Computed values

monoclinic Ca2PaPuN4 (P2/m) / r²SCAN / ρλ product along the least favorable axis: 266 ×10⁻¹⁶ Ω m² / current spin polarization: 98 %
trigonal Be2AlAsTe2 (P3m1), temperature: 300, grain: 20 / Boltzmann equation in PET-MAD, on a structure that the potential relaxed and DFT didn't / fractional contribution of the wave-like channel to κph at T = 300 K from the BTE using a machine-learning potential (MLP): 0.19 % / four-phonon scattering rate normalized to the total rate for heat-carrying phonons at 300 K (BTE with MLP force constants): 9.6 % / phonon MFP at 50% of cumulative κL at 300 K from the Boltzmann transport equation with an MLIP: 165.3 nm / phonon thermal conductivity along a at 300 K from the BTE with MLIP force constants: 53.24 W m-1 K-1 / κL along b at 300 K (BTE, MLIP): 53.24 W m-1 K-1 / lattice thermal conductivity along the c axis at 300 K (BTE, MLIP): 38.60 W m-1 K-1
cubic SrCoZn3 (Pm-3m) / r2SCAN + SOC / Co orbital moment for magnetization along the a axis: 0.048 Bohr magnetons
tetragonal MgCd2HgSe4 (I-42m), +2.4% biaxial strain in the (001) plane, other dimensions held / r²SCAN (remark: without LO-TO splitting) / highest phonon wavenumber at q = 0 (without LO–TO splitting): 256 cm^-1
orthorhombic Y6Pd2Au (Immm) / r²SCAN / mean atomic volume: 25.9 Å3/atom
tetragonal ordered BeTe0.6Se0.4(100) surface (I-4m2), Be5Te3Se2-terminated, with Be5Te3Se2 beneath / r²SCAN / surface energy per unit area: 0.43 J/m^2
hexagonal Ca5Sb3 (P63/mcm) / r2SCAN+rVV10 / calcium phonon band centre: 153 cm^-1 / antimony phonon band centre: 100 cm^-1
Fm-3m ThO2(111) on P63/mmc MoTe2(0001), fit 2 / r2SCAN+rVV10 with HSE06 band edges / ΔEv (film relative to the substrate): -1.77 eV / ΔEc (film relative to the substrate): 3.05 eV
C15 lanthanum dialuminide(110) surface, terminated by a half layer of Al, with LaAl beneath / r²SCAN / surface energy per unit area: 1.16 J/m^2
cubic KCuO2 (potassium cuprate(III)) (Fd-3m) / r2SCAN+U / largest atomic magnetic moment: 0.84 Bohr magnetons / spontaneous magnetization: 0.48 T / energy advantage of parallel spin alignment over the best alternative arrangement: 42 meV per magnetic atom
tetragonal AgHg2AlSe4 (I-42m), electrons in the conduction band / r2SCAN + SOC (remark: The undoped crystal's own electrons and holes change the coefficient by 10 μV/K or more up to 10¹⁸ per cm³ at 600 K and up to 10¹⁸ at 900 K, and the second set's often at heavier doping and lower temperature too. Those values hang on the gap, and on giving electrons and holes the same relaxation time. r2SCAN usually makes a gap too narrow. HSE06 gives these bands a gap of 0.93 eV) / thermoelectric power at 600 K and a carrier density of 1e+18 cm⁻³: -237 μV K⁻¹ / thermoelectric power at 600 K and a carrier density of 1e+19 cm⁻³: -105 μV K⁻¹
β-hafnium molybdate / r²SCAN / zz component of the Hf electric-field-gradient tensor in its principal axis system: 10.1 ×10²¹ V/m² / asymmetry parameter of the electric field gradient at Hf: 0.35 / magnitude of e²qQ/h at the Hf site: 819 MHz / highest ν_NQR(Hf): 173 MHz / zz component of the Mo electric-field-gradient tensor in its principal axis system: -15.3 ×10²¹ V/m² / asymmetry parameter of the electric field gradient at Mo: 0.68
trigonal RaBi2O6 (P-31m) / r²SCAN / distance between the nearest bismuth and oxygen atoms: 2.12 angstrom / distance between the nearest radium and oxygen atoms: 2.81 angstrom
ZnRuTeO6 (P42nm), at 300 K / r²SCAN / cutoff frequency for 50% of the phonon heat transport: 80 cm^-1 / cutoff frequency for 90% of the phonon heat transport: 197 cm^-1
rhombohedral Al2NP (R3m), at 10 GPa / HSE / mean atomic volume: 13.9 Å3/atom
Ti3Nb2Mn6Sn (P-3m1) / r²SCAN / mean atomic volume: 15.4 Å3/atom